Crystal, Symmetry, Theory, Result
La2SbTe, No. 166, r2SCAN+rVV10, elastic stiffness constant C11 100 GPa; elastic stiffness constant C12 30.7 GPa; elastic stiffness constant C13 46.5 GPa; elastic stiffness constant C33 81.0 GPa; elastic stiffness constant C44 50.4 GPa; elastic stiffness constant C14 22.9 GPa
alpha-TiAu, -, r2SCAN, elastic stiffness constant C11 205 GPa; elastic stiffness constant C12 133 GPa; elastic stiffness constant C13 128 GPa; elastic stiffness constant C33 216 GPa; elastic stiffness constant C44 93.2 GPa; elastic stiffness constant C66 113 GPa